DFT results

We ran r2SCAN meta-GGA on Tm5Pb3Ge [C2/m, #12] and found that its bulk modulus is 65 GPa.